First-principles data

- NaMn₂F₆ (Fdd2, No. 43): r2SCAN+U net spin moment 1.00 μ_B/atom
- Ba₄BiS₅ (I4/m, No. 87): r2SCAN+rVV10 net spin moment 0.02 μ_B/atom
- Tl₃SbTeS₂ (Cm, No. 8): HSE06+D3 net spin moment 0.00 μ_B/atom
- LiNi4O8 (Cm): r²SCAN net spin moment 0.00 μ_B/atom
- BaZnBi₂ (Imm2, No. 44): r²SCAN net spin moment 0.00 μ_B/atom
- CuSbF₈ (Cmme, No. 67): PBE net spin moment 0.00 μ_B/atom
- HgCd(CN)₄ (P4̄3m, No. 215): r²SCAN net spin moment 0.00 μ_B/atom
- wakefieldite (YVO₄): r2SCAN+D3 net spin moment 0.00 μ_B/atom